First-principles data

Formula & Symmetry & observed & Functional & Result \\
\hline
Zr2MnPt & #123 & - & r2SCAN meta-GGA & E above hull 116 meV atom⁻¹; atomisation energy per atom 5.63 eV/atom; density of states at the Fermi level 0.74 per eV per atom; Sommerfeld parameter γ from the bare DOS at EF 7.00 mJ/(mol K²); mass per unit volume 9.66 g/cm³; DFT+SOC formation energy -0.553 eV/atom \\
TiFe4Al8 & #139 & - & r2SCAN meta-GGA & E above hull 0.0 meV atom⁻¹; atomisation energy per atom 4.32 eV/atom; density of states at the Fermi level 0.40 per eV per atom; Sommerfeld parameter γ from the bare DOS at EF 12.1 mJ/(mol K²); mass per unit volume 4.49 g/cm³ \\
Sr2EuUO6 & P21/c & - & r2SCAN meta-GGA & E above hull 0.0 meV atom⁻¹; atomisation energy per atom 6.22 eV/atom; density of states at the Fermi level 1.04 per eV per atom; Sommerfeld parameter γ from the bare DOS at EF 24.6 mJ/(mol K²); mass per unit volume 6.95 g/cm³; DFT+SOC formation energy -3.422 eV/atom \\
Pt8InAl2 & #12 & - & r2SCAN meta-GGA & E above hull 81 meV atom⁻¹; atomisation energy per atom 5.60 eV/atom; density of states at the Fermi level 0.57 per eV per atom; Sommerfeld parameter γ from the bare DOS at EF 14.9 mJ/(mol K²); mass per unit volume 16.95 g/cm³; DFT+SOC formation energy -0.562 eV/atom \\
Ba2NiP & #44 & - & r2SCAN+rVV10 & E above hull 129 meV atom⁻¹; atomisation energy per atom 3.89 eV/atom; density of states at the Fermi level 0.34 per eV per atom; Sommerfeld parameter γ from the bare DOS at EF 3.20 mJ/(mol K²); mass per unit volume 4.21 g/cm³ \\
SrCaCuSi3 & Fmmm & - & r2SCAN meta-GGA & E above hull 14 meV atom⁻¹; atomisation energy per atom 4.17 eV/atom; density of states at the Fermi level 0.13 per eV per atom; Sommerfeld parameter γ from the bare DOS at EF 1.86 mJ/(mol K²); mass per unit volume 3.55 g/cm³ \\
Cr2VO6 & P42/mnm & - & r2SCAN+U & E above hull 39 meV atom⁻¹; density of states at the Fermi level 0.16 per eV per atom; Sommerfeld parameter γ from the bare DOS at EF 3.42 mJ/(mol K²); mass per unit volume 4.81 g/cm³ \\
La2NiCu3Ge4 & P-4m2 & - & r2SCAN meta-GGA & E above hull 50 meV atom⁻¹; atomisation energy per atom 4.56 eV/atom; density of states at the Fermi level 0.45 per eV per atom; Sommerfeld parameter γ from the bare DOS at EF 10.6 mJ/(mol K²); mass per unit volume 7.60 g/cm³ \\
Nb2Ni2Sn & #136 & - & r2SCAN meta-GGA & E above hull 17 meV atom⁻¹; atomisation energy per atom 5.34 eV/atom; density of states at the Fermi level 0.76 per eV per atom; Sommerfeld parameter γ from the bare DOS at EF 8.95 mJ/(mol K²); mass per unit volume 9.15 g/cm³; DFT+SOC formation energy -0.255 eV/atom \\
Ca2MnRh4P3 & #115 & - & r2SCAN meta-GGA & E above hull 30 meV atom⁻¹; atomisation energy per atom 4.90 eV/atom; density of states at the Fermi level 0.35 per eV per atom; Sommerfeld parameter γ from the bare DOS at EF 8.3 mJ/(mol K²); mass per unit volume 6.57 g/cm³ \\
Cr4GeTe8 & #216 & - & r2SCAN+rVV10 & E above hull 39 meV atom⁻¹; atomisation energy per atom 3.35 eV/atom; density of states at the Fermi level 0.27 per eV per atom; Sommerfeld parameter γ from the bare DOS at EF 8.2 mJ/(mol K²); mass per unit volume 6.01 g/cm³; DFT+SOC formation energy -0.340 eV/atom \\
GaAl & C2/m & - & r2SCAN meta-GGA & E above hull 92 meV atom⁻¹; atomisation energy per atom 3.12 eV/atom; density of states at the Fermi level 0.39 per eV per atom; Sommerfeld parameter γ from the bare DOS at EF 1.82 mJ/(mol K²); mass per unit volume 4.85 g/cm³ \\
Sc4Ti2Si3N3 & #15 & - & r2SCAN meta-GGA & E above hull 132 meV atom⁻¹; atomisation energy per atom 5.86 eV/atom; density of states at the Fermi level 0.31 per eV per atom; Sommerfeld parameter γ from the bare DOS at EF 8.6 mJ/(mol K²); mass per unit volume 3.94 g/cm³ \\
CsCl-type ThSb & - & - & r2SCAN+rVV10 & E above hull 137 meV atom⁻¹; atomisation energy per atom 5.52 eV/atom; density of states at the Fermi level 0.52 per eV per atom; Sommerfeld parameter γ from the bare DOS at EF 2.42 mJ/(mol K²); mass per unit volume 10.23 g/cm³; DFT+SOC formation energy -0.947 eV/atom \\
DyAl3 & #166 & DyAl3 (phase not stated): density = 5.267 g/cm³ (X-ray density) & r2SCAN meta-GGA & E above hull 0.0 meV atom⁻¹; density of states at the Fermi level 0.29 per eV per atom; Sommerfeld parameter γ from the bare DOS at EF 2.76 mJ/(mol K²); mass per unit volume 5.27 g/cm³ \\
MnNiRhPt & Pmmm & - & r2SCAN meta-GGA & E above hull 50 meV atom⁻¹; atomisation energy per atom 5.08 eV/atom; density of states at the Fermi level 0.69 per eV per atom; Sommerfeld parameter γ from the bare DOS at EF 6.56 mJ/(mol K²); mass per unit volume 12.74 g/cm³; DFT+SOC formation energy -0.326 eV/atom \\